Calculated properties

Calculations on K$_2$Mo$_3$As$_3$ [P$\bar{6}$m2, no. 187] with r2SCAN+rVV10 yield an unscreened free-electron (Drude) plasma energy of 1.62 eV, a minimum unscreened plasma energy over polarizations of 0.68 eV, a lowest bulk plasmon energy of 0.65 eV, a width Δ(ħω) of the transparency band above the plasmon of 0.00 eV, a solar absorptance at zero transmittance of 62 % and a T$_{vis}$ of a 10 nm film of 25 %.
Calculations on conduction electrons in BaZn$_3$V$_2$O$_8$(OH)$_2$ [R$\bar{3}$m, no. 166] with HSE06 + SOC yield a peak τ-scaled power factor σS²/τ at 300 K of 14 ×10¹⁰ W/(m K² s), a peak τ-scaled power factor σS²/τ at 600 K of 14 ×10¹⁰ W/(m K² s) and a peak τ-scaled power factor σS²/τ at 900 K of 13 ×10¹⁰ W/(m K² s).